DFT results

Calculations on a HfSbZr₂(110) slab (space group I4̄, #82) with the study of adsorption in HSE06 (starting from r2SCAN's structures) yield a ΔE_H* (HSE06) of -1.29 eV, an OH adsorption energy (HSE06) of -2.381 eV and a HSE06 adsorption energy difference E_ads(H) − E_ads(OH) of 1.09 eV.
Calculations on a neutral Ni vacancy in Co7NiSi16 (space group Fm-3m) (Ni-rich) with DFT-r2SCAN yield an E_f of 2.42 eV.
With DFT-HSE06, we obtain for Na3Sc3RhO8 (space group R-3m) a largest magnitude of the magnetisation integrated over one Rh-centred atomic sphere of 0.62 μB.
With DFT-r2SCAN, we obtain for a Fe₄Pt(107) slab (space group I4/mmm, #139) an E_surf of 2.33 J m⁻².
Calculations on Ir₃La₄Ni (space group Pmm2, #25) with DFT-r2SCAN yield an iridium 5d occupation number per atom of 8.1 and a centroid of the occupied Ir 5d PDOS (EF = 0) of -2.31 eV.
With revTPSS, we obtain for La₂STe₂ (space group Cmc2₁, #36) (remark: doubtful: it includes the strain energy of another functional's geometry) a ΔHf of -1.84 eV per atom.
Calculations on CPbTh₂ (space group R3̄m, #166) with DFT-r2SCAN yield an intraband plasma frequency of 4.42 eV, a root-mean-square Fermi velocity of 6.27 ×10⁵ m/s, a figure of merit ρ0λ of 16.7 ×10⁻¹⁶ Ω m², a smallest intraband plasma frequency of 2.52 eV, an ωp,max of 5.11 eV and a ρλ along the most favorable axis of 12.7 ×10⁻¹⁶ Ω m².
With r2SCAN+D3(BJ), we obtain for C₁₇H₁₀N₅O₈Se₄ (space group P1̄, #2) (remark: without LO-TO splitting) an ω_max(Γ) of 3300 cm-1.